First-principles data

PBE run on PbSiO4 (Cmmm) finished: unit cell volume = 134.0 Å³, number of formula units Z = 2, volume per atom = 11.17 Å³
LDA run on cubic CsSnCl3 (Pm-3m) finished: unit cell volume = 158.9 Å³, number of formula units Z = 1, volume per atom = 31.79 Å³